DFT results

| Formula | Space group | Theory | Result |
|---|---|---|---|
| MgCo6Ge6 | P6/mmm | PBEsol | unit cell volume 164.6 Å³; number of formula units Z 1 |
| TaSiAs | No. 129 | PET-OMAD-S (machine-learned potential) | unit cell volume 95.05 Å³; number of atoms in the cell 6 |
| Y3Ni3Sb4 | I-43d | r2SCAN | unit cell volume (Z = 4) 850.0 Å³; volume per atom 21.25 Å³ |
| In3CuSc2 | No. 156 | N12 | unit cell volume (Z = 1) 124.0 Å³; volume per atom 20.67 Å³ |
| La2Ni3ZnSb4 | P-4m2 | r2SCAN | unit cell volume (10 atoms) 209.6 Å³ |
| Ti2Mo2N3 | R-3m | r2SCAN | unit cell volume (hexagonal axes, 21 atoms) 221.6 Å³ |
| W3VB8 | No. 191 | PBEsol | unit cell volume 101.3 Å³; number of formula units Z 1 |
| Y2Rh3Ga5 | Ibam | r2SCAN | unit cell volume 705.2 Å³; number of atoms in the cell 40 |